Computed values

crystal  symmetry  system  functional  remark  highest phonon wavenumber at q = 0 (without LO–TO splitting) [1/cm]
LiCaZnF6  P312  in the unit cell of LiSrZnF6  DFT (r2SCAN)  without LO-TO splitting  423